Simulation summary

Q: What does r2SCAN+rVV10 give for Sc2PBr2 in P-3m1?
A: The R(450 nm) is 19 %, the R(550 nm) is 24 %, the R(633 nm) is 22 % and the R(650 nm) is 22 %.

Task: estimate the r2SCAN+rVV10 result for a chalcopyrite CuInTe₂(001)/γ-AgI(100) stack, lattice match 2.
Answer: minimum atom–atom separation across the interface 2.72 Å

Task: estimate the DFT (r2SCAN) result for Heusler ScPt₂Al.
Answer: pressure dependence ∂ν_i/∂P of the highest-frequency vibration 3.0 cm-1/GPa, −∂ln ν/∂ln V for the topmost phonon mode 1.84, minimum of −∂ln ω_i/∂ln V over modes with ω_i ≥ 50 cm-1 1.84 and K 173 GPa

Q: What does OFR2 give for Hf3Te in I-4?
A: The DOS near E_F (about ±0.4 eV) is 0.647 states/eV per atom.

Q: What does PET-OMat-S (machine-learned potential) give for YCoSi in P4/nmm?
A: The min. optical phonon freq. at Γ (imag. as negative) is 135.2 cm^-1.

Task: estimate the perturbation theory (r2SCAN) result for Ag1 Cu1 Si1 Te3 in Cc, No. 9 (temperature: 600, bands: hse06, carriers: electrons, doping: 19).
Answer: high-frequency dielectric constant used as input to AMSET 11.5

Task: estimate the DFT (r2SCAN) result for Ag3 Mn3 Se8 V1 in R3̄m, No. 166.
Answer: logarithmic volume derivative of the magnetic moment 0.37 and modulus of hydrostatic compression 62.0 GPa

Q: What does hybrid DFT (HSE06) give for Rb3CoRh2S6 in C2/m?
A: The theoretical bandgap energy is 2.3 eV.

Q: What does DFT (PBEsol) give for C5 Hf1 Ti4 in R3̄m, No. 166 (+1.5% uniaxial strain along [11-20])?
A: The DOS near E_F (about ±0.2 eV) is 0.153 states/eV per atom, the energy difference ΔE with respect to the unstrained lattice is 3.207 meV/atom and the uniaxial stress σ (positive in tension) is 6.504 GPa.

Q: What does DFT (PBEsol) give for Mo1 N6 W5 in P3m1, No. 156?
A: The bulk modulus B is 314 GPa.

Task: estimate the MACE-MPA-0 (machine-learned potential) result for Mg1 Ni4 Sc1 in F4̄3m, No. 216.
Answer: min. optical phonon freq. at Γ (imag. as negative) 114.2 cm^-1

Q: What does DFT (r2SCAN) give for CdGa4As4S in R3m (at 600 K)?
A: The cubic-to-harmonic force ratio in percent at classical thermal displacements is 24, the percentage of the inverse lifetime of heat-carrying phonons due to four-phonon collisions is 23 and the coherences' conductivity κ_C as a percentage of total lattice thermal conductivity is 2.

Q: What does HLE17 give for Cd3 S2 Te1 in Cm, No. 8?
A: The theoretical widest gap in the density of states around E_F is 1.341 eV and the theoretical E_LUMO − E_HOMO is 1.341 eV.

Q: What does DFT (r2SCAN) give for Ag1 Mg5 Rh1 in P4/mmm, No. 123?
A: The plasma frequency is 6.05 eV, the v_F,rms is 8.91 ×10⁵ m/s, the ρ_0 × λ is 12.7 ×10⁻¹⁶ Ω m², the ω_p,min is 5.55 eV, the maximum plasma energy ħω_p is 6.28 eV and the resistivity × MFP along the best axis is 11.8 ×10⁻¹⁶ Ω m².

Q: What does r2SCAN+rVV10 give for a tetragonal YSi₂(001)/cubic Fe(100) stack?
A: The work of separation (WoS) is 4.10 J/m2, the closest atomic contact across the interface is 2.36 Å and the contact potential difference Φ(YSi₂) − Φ(Fe) is 0.758 eV.

Q: What does r2SCAN+SOC give for Fe3Ni in P4/mmm?
A: The m_L(Ni) with spins along the c direction is 0.057 μB and the m_orb(Ni) for M ∥ a is 0.060 μB.